Simulation summary

Sc8C2N3 [C2/m] was studied in anisotropic Eliashberg theory in PBEsol, where its anisotropic Eliashberg Tc equals 0.0 K.
Y6C3Te2 [C2/m] was studied in anisotropic Eliashberg theory in PBEsol, where its anisotropic Eliashberg Tc equals 0.0 K.